According to r²SCAN+rVV10, Cs4SrI6 in R-3c has a constant-volume heat capacity at 50 K of 212 J/(mol K), a constant-volume heat capacity at 100 K of 255 J/(mol K), a constant-volume heat capacity at 200 K of 270 J/(mol K), a constant-volume heat capacity at 298 K of 272 J/(mol K), a constant-volume heat capacity at 600 K of 274 J/(mol K) and a constant-volume heat capacity at 1000 K of 274 J/(mol K). According to r²SCAN+U, Fe1 Li1 Mn1 O4 in Imma, no. 74 has a constant-volume heat capacity at 50 K of 8.4 J/(mol K), a constant-volume heat capacity at 100 K of 33.6 J/(mol K), a constant-volume heat capacity at 200 K of 92.4 J/(mol K), a constant-volume heat capacity at 298 K of 126.7 J/(mol K), a constant-volume heat capacity at 600 K of 160.3 J/(mol K) and a constant-volume heat capacity at 1000 K of 169.4 J/(mol K). At the r²SCAN+U level, Mn1 O7 Te1 V2 in P-1, no. 2 shows a constant-volume heat capacity at 50 K of 30 J/(mol K), a constant-volume heat capacity at 100 K of 84 J/(mol K), a constant-volume heat capacity at 200 K of 162 J/(mol K), a constant-volume heat capacity at 298 K of 205 J/(mol K), a constant-volume heat capacity at 600 K of 252 J/(mol K) and a constant-volume heat capacity at 1000 K of 266 J/(mol K). At the DFT-r2SCAN level, La2 O7 Sb1 Y1 in Imma, no. 74 shows a constant-volume heat capacity at 50 K of 40 J/(mol K), a constant-volume heat capacity at 100 K of 100 J/(mol K), a constant-volume heat capacity at 200 K of 180 J/(mol K), a constant-volume heat capacity at 298 K of 220 J/(mol K), a constant-volume heat capacity at 600 K of 258 J/(mol K) and a constant-volume heat capacity at 1000 K of 268 J/(mol K).